Computed values

Crystal & Symmetry & Theory & Phonon energy at which the cumulative resistivity at 77 K reaches 50% of its total [meV] \\
\hline
HoPd2Ge2 & I4/mmm & r²SCAN & 8.8 \\
ThPd2Si2 & I4/mmm & PBEsol+SOC & 12 \\